First-principles data

[GGA-PBEsol] AsPO4 [Cmcm, no. 63]: unit cell volume = 308.0 Å³, number of atoms in the cell = 24